DFT results

Crystal, Space group, System, Functional, Remark, Result
SiAsTe3, R-3, F dopant on a Te site, r2SCAN+rVV10 with HSE06 band edges, further charges may be stable, zero-phonon line for hole capture in charge state 0 0.80 eV; reorganisation energy λ for hole capture by a centre of charge 0 0.46 eV; mean phonon energy E_ph for capture of a hole by the 0 charge state 14 meV; lower limit on the Huang–Rhys factor for hole capture by a center of charge 0 32.7; classical activation barrier to radiationless hole capture at a centre of charge 0 0.06 eV
double perovskite PtZnLa2O6, -, Fe dopant on a Zn site, r2SCAN with HSE06 band edges, further charges may be stable, zero-phonon line for hole capture in charge state 0 2.15 eV; reorganisation energy λ for hole capture by a centre of charge 0 0.38 eV; mean phonon energy E_ph for capture of a hole by the 0 charge state 54 meV; lower limit on the Huang–Rhys factor for hole capture by a center of charge 0 7.0; classical activation barrier to radiationless hole capture at a centre of charge 0 2.07 eV; luminescence peak if a centre of charge 0 captures a hole radiatively 1.77 eV
Cd3MgS4, P-43m, vanadium dopant on a Mg site, r2SCAN+rVV10 with HSE06 band edges, -, zero-phonon line for hole capture in charge state 0 2.14 eV; reorganisation energy λ for hole capture by a centre of charge 0 0.45 eV; mean phonon energy E_ph for capture of a hole by the 0 charge state 33 meV; lower limit on the Huang–Rhys factor for hole capture by a center of charge 0 13.8; classical activation barrier to radiationless hole capture at a centre of charge 0 1.57 eV; luminescence peak if a centre of charge 0 captures a hole radiatively 1.69 eV
BeS, R3m, "Be-site vacancy, crystallographic site 3a located at 0, 0, 0.68", r2SCAN with HSE06 band edges, further charges may be stable, ZPL position for electron capture by a center of charge -1 2.25 eV; lattice relaxation energy for electron capture by the -1 charge state 0.41 eV; mean phonon energy of the q → q − 1 electron-capture transition with q = -1 73 meV; lower-bound estimate of the Huang–Rhys parameter S for electron trapping in charge state -1 5.6; configuration-coordinate crossing-point barrier for electron capture by the -1 charge state 2.09 eV; vertical emission energy for radiative electron capture by the -1 state 1.85 eV
HfBa2Se2S2, I4/mmm, Ba-site vacancy, r2SCAN+rVV10 with HSE06 band edges, further charges may be stable, ZPL position for electron capture by a center of charge +3 1.21 eV; lattice relaxation energy for electron capture by the +3 charge state 0.29 eV; mean phonon energy of the q → q − 1 electron-capture transition with q = +3 24 meV; lower-bound estimate of the Huang–Rhys parameter S for electron trapping in charge state +3 12.0; configuration-coordinate crossing-point barrier for electron capture by the +3 charge state 0.72 eV; vertical emission energy for radiative electron capture by the +3 state 0.92 eV
NaKTe, Pnma, native Te interstitial, r2SCAN+rVV10 with HSE06 band edges, -, zero-phonon line for hole capture in charge state -2 2.35 eV; reorganisation energy λ for hole capture by a centre of charge -2 0.74 eV; luminescence peak if a centre of charge -2 captures a hole radiatively 1.61 eV; luminescence band width at 300 K for capture of a hole by the defect with charge -2 0.47 eV